Calculated properties

rMS-RPBEl run on Mg6AgSn [P4/mmm] finished: volume of the conventional unit cell (Z = 1) = 174.0 Å³